We ran r2SCAN meta-GGA on Co$_{2}$RhGa$_{3}$ (P4/mmm) and found that its formation energy relative to the convex hull is 5 meV atom⁻¹, its cohesive energy is 4.27 eV atom⁻¹, its total DOS at the Fermi energy is 0.24 per eV per atom, its bare Sommerfeld coefficient is 3.36 mJ/(mol K²) and its ρ is 9.68 g/cm^3.

We ran r2SCAN meta-GGA on Pd$_{12}$Au$_{3}$Ge (P4/mmm) and found that its formation energy relative to the convex hull is 27 meV atom⁻¹, its cohesive energy is 4.09 eV atom⁻¹, its total DOS at the Fermi energy is 0.96 per eV per atom, its bare Sommerfeld coefficient is 36.3 mJ/(mol K²), its ρ is 13.13 g/cm^3 and its E$_{form}$ (SOC) is -0.137 eV atom⁻¹.

When Ba$_{2}$AuAl$_{4}$Ge$_{3}$ (P$\bar{4}$m2) is calculated with r2SCAN meta-GGA, the formation energy relative to the convex hull is 103 meV atom⁻¹, the cohesive energy is 3.80 eV atom⁻¹, the total DOS at the Fermi energy is 0.25 per eV per atom, the bare Sommerfeld coefficient is 5.9 mJ/(mol K²), the ρ is 5.80 g/cm^3 and the E$_{form}$ (SOC) is -0.455 eV atom⁻¹.

When Y2GaAl2 (C2/m) is calculated with r2SCAN meta-GGA, the formation energy relative to the convex hull is 73 meV atom⁻¹, the cohesive energy is 4.23 eV atom⁻¹, the total DOS at the Fermi energy is 0.51 per eV per atom, the bare Sommerfeld coefficient is 6.00 mJ/(mol K²) and the ρ is 4.49 g/cm^3.

When Ba$_{2}$Rh$_{2}$Zn$_{3}$ (C2/m) is calculated with r2SCAN meta-GGA, the formation energy relative to the convex hull is 30 meV atom⁻¹, the cohesive energy is 3.14 eV atom⁻¹, the total DOS at the Fermi energy is 0.51 per eV per atom, the bare Sommerfeld coefficient is 8.33 mJ/(mol K²) and the ρ is 7.08 g/cm^3.

We ran r2SCAN meta-GGA on Ti$_{2}$Fe$_{2}$Pt$_{2}$GaAl (P$\bar{4}$m2) and found that its formation energy relative to the convex hull is 22 meV atom⁻¹, its cohesive energy is 5.25 eV atom⁻¹, its total DOS at the Fermi energy is 0.32 per eV per atom, its bare Sommerfeld coefficient is 6.08 mJ/(mol K²), its ρ is 10.33 g/cm^3 and its E$_{form}$ (SOC) is -0.689 eV atom⁻¹.

We ran r2SCAN meta-GGA on Ag$_{2}$Au$_{4}$Zn$_{5}$ (P2/m) and found that its formation energy relative to the convex hull is 56 meV atom⁻¹, its cohesive energy is 2.57 eV atom⁻¹, its total DOS at the Fermi energy is 0.24 per eV per atom, its bare Sommerfeld coefficient is 6.3 mJ/(mol K²), its ρ is 12.22 g/cm^3 and its E$_{form}$ (SOC) is -0.139 eV atom⁻¹.

We ran r2SCAN meta-GGA on Sc4MgGe4 (Pnma) and found that its formation energy relative to the convex hull is 0.0 meV atom⁻¹, its cohesive energy is 4.54 eV atom⁻¹, its total DOS at the Fermi energy is 0.54 per eV per atom, its bare Sommerfeld coefficient is 11.52 mJ/(mol K²) and its ρ is 4.75 g/cm^3.

When ZrFe4Ga8 (I4/mmm) is calculated with r2SCAN meta-GGA, the formation energy relative to the convex hull is 51 meV atom⁻¹, the cohesive energy is 3.82 eV atom⁻¹, the total DOS at the Fermi energy is 0.43 per eV per atom, the bare Sommerfeld coefficient is 13.1 mJ/(mol K²) and the ρ is 7.78 g/cm^3.

We ran r2SCAN meta-GGA on Zr4FePt (I422) and found that its formation energy relative to the convex hull is 60 meV atom⁻¹, its cohesive energy is 5.93 eV atom⁻¹, its total DOS at the Fermi energy is 0.99 per eV per atom, its bare Sommerfeld coefficient is 14.04 mJ/(mol K²), its ρ is 8.59 g/cm^3 and its E$_{form}$ (SOC) is -0.417 eV atom⁻¹.

We ran r2SCAN meta-GGA on CoRh5Ir6 (Immm) and found that its formation energy relative to the convex hull is 32 meV atom⁻¹, its cohesive energy is 6.22 eV atom⁻¹, its total DOS at the Fermi energy is 1.03 per eV per atom, its bare Sommerfeld coefficient is 29.2 mJ/(mol K²), its ρ is 17.35 g/cm^3 and its E$_{form}$ (SOC) is -0.010 eV atom⁻¹.

We ran r2SCAN+rVV10 on Pu₄AsBr₅ (No. 12) and found that its formation energy relative to the convex hull is 17 meV atom⁻¹, its cohesive energy is 4.17 eV atom⁻¹, its total DOS at the Fermi energy is 1.18 per eV per atom, its bare Sommerfeld coefficient is 27.9 mJ/(mol K²), its ρ is 7.95 g/cm^3 and its E$_{form}$ (SOC) is -1.575 eV atom⁻¹.

We ran r2SCAN meta-GGA on NiAgAu$_{4}$ (P4/mmm) and found that its formation energy relative to the convex hull is 51 meV atom⁻¹, its cohesive energy is 3.53 eV atom⁻¹, its total DOS at the Fermi energy is 0.37 per eV per atom, its bare Sommerfeld coefficient is 5.28 mJ/(mol K²), its ρ is 16.17 g/cm^3 and its E$_{form}$ (SOC) is 0.004 eV atom⁻¹.

When KCaPu$_{2}$Br$_{8}$ (P2/m) is calculated with r2SCAN+rVV10, the formation energy relative to the convex hull is 49 meV atom⁻¹, the cohesive energy is 3.87 eV atom⁻¹, the total DOS at the Fermi energy is 0.43 per eV per atom, the bare Sommerfeld coefficient is 12.2 mJ/(mol K²), the ρ is 4.73 g/cm^3 and the E$_{form}$ (SOC) is -1.954 eV atom⁻¹.

When Sr2Ir2Ge2B (C2/m) is calculated with r2SCAN meta-GGA, the formation energy relative to the convex hull is 0.0 meV atom⁻¹, the cohesive energy is 5.29 eV atom⁻¹, the total DOS at the Fermi energy is 0.29 per eV per atom, the bare Sommerfeld coefficient is 4.83 mJ/(mol K²), the ρ is 8.10 g/cm^3 and the E$_{form}$ (SOC) is -0.738 eV atom⁻¹.

When SrRhGa (Pnma) is calculated with r2SCAN meta-GGA, the formation energy relative to the convex hull is 101 meV atom⁻¹, the cohesive energy is 3.96 eV atom⁻¹, the total DOS at the Fermi energy is 0.42 per eV per atom, the bare Sommerfeld coefficient is 2.97 mJ/(mol K²) and the ρ is 6.79 g/cm^3.